First-principles data

LaSc₅Zn₆ (Immm) / r2SCAN / first-neighbor distance r(Sc–Zn) 2.81 angstrom / first-neighbor distance r(La–Zn) 3.10 angstrom
Cu2CdSnSe3S (Cm) / r²SCAN+rVV10 / bulk modulus B 66 GPa
melt-quenched amorphous Zr₀.₅₂Ta₀.₂₅Al₀.₂₃O₂.₀₁ / r²SCAN+rVV10 (remark: a learned potential made the glass) / density 5.806 g cm⁻³ / Young's modulus 121.438 GPa / average cation coordination number 5.890 / average bond distance 2.037 angstrom / energy of formation ΔEf -3.383 eV/atom
indium monophosphide, diffusion of the Zr_In-V_In complex, q = -2 / HSE06 / 3D migration energy barrier Em 1.69 eV / maximum saddle-point energy of jumps in which the solute moves 0.87 eV
F₈IrPb₂ (C2/m) / r2SCAN / E above hull 3 meV atom⁻¹ / energy of cohesion 3.98 eV/atom / density 7.02 g cm⁻³ / formation enthalpy with spin-orbit coupling -2.136 eV/atom
tungsten(IV) telluride (P-6m2) / HSE06 + SOC / intrinsic electrical conductivity in the a direction divided by the relaxation time at 600 K 0.0011 ×10¹⁸ per Ω m s / intrinsic electrical conductivity in the a direction divided by the relaxation time at 900 K 0.045 ×10¹⁸ per Ω m s
YSb (100) deposited on Ta₂B (211) / r²SCAN+rVV10 / ideal work of separation (W_sep) 2.34 J/m2 / shortest nearest-neighbor distance across the interface 2.53 angstrom / contact potential difference -0.47 eV
γ-BeCu / r²SCAN+rVV10 / formation enthalpy -0.11 eV/atom
ordered Ta₀.₅Nb₀.₅ON (C2/m) / r2SCAN / stiffness coefficient c44 53.3 GPa / stiffness coefficient c55 52.0 GPa / stiffness coefficient c66 60.5 GPa / stiffness coefficient c15 -2.3 GPa / stiffness coefficient c25 -6.7 GPa / stiffness coefficient c35 -16.1 GPa
N₈Si₅Sr₂ (Pmn2₁) / r2SCAN / F_vib(50 K) 98 meV atom⁻¹ / F_vib(100 K) 97 meV atom⁻¹ / F_vib(200 K) 90 meV atom⁻¹ / F_vib(298 K) 79 meV atom⁻¹ / F_vib(600 K) 13 meV atom⁻¹ / F_vib(1000 K) -124 meV atom⁻¹
OII-hafnium(IV) oxide, -3% uniaxial deformation along [010] / r2SCAN / frequency of the lowest Γ-point optical mode (negative values denote imaginary frequencies) 91.08 cm-1 / mean high-frequency relative permittivity 5.341 / static refractive index n(0) averaged over directions 2.311 [experiment: unstrained HfO2 (phase not stated): electronic permittivity 4 (from refractive index squared), refractive index 1.95 (infrared)]
Fr2NaScBr6 (Fm-3m) / r²SCAN+rVV10 / E above hull 0.0 meV atom⁻¹ / density 4.90 g cm⁻³ / formation enthalpy with spin-orbit coupling -2.012 eV/atom